First-principles data

Within r²SCAN, NiPdGe₂ (#31) is found to have a DOS at the Fermi level of 0.28 per eV per atom.
Nb₅Mn₄P₄ (#87) was studied in r²SCAN, where its DOS at the Fermi level equals 0.53 per eV per atom.
Ti₆Co₅Pd (#71) was studied in r²SCAN, where its DOS at the Fermi level equals 0.79 per eV per atom.
Within r²SCAN, Sr₂Ca₆Au (#225) is found to have a DOS at the Fermi level of 0.86 per eV per atom.
Within r²SCAN, SrAuSn₂ (#63) is found to have a DOS at the Fermi level of 0.32 per eV per atom.
Y4Ni2SnGe4 (C2/m) was studied in r²SCAN, where its DOS at the Fermi level equals 0.41 per eV per atom.
Within r²SCAN, YPd₄Zn₃ (#166) is found to have a DOS at the Fermi level of 0.41 per eV per atom.
Within r²SCAN, LaSc₄Ga₅ (#123) is found to have a DOS at the Fermi level of 0.42 per eV per atom.
Hf₂CoGa (#11) was studied in r²SCAN, where its DOS at the Fermi level equals 0.50 per eV per atom.
CrGePO (#129) was studied in r²SCAN, where its DOS at the Fermi level equals 0.16 per eV per atom.
ScCu₂Zn₂ (#11) was studied in r²SCAN, where its DOS at the Fermi level equals 0.36 per eV per atom.
Y₂ScNi₂ (#12) was studied in r²SCAN, where its DOS at the Fermi level equals 0.74 per eV per atom.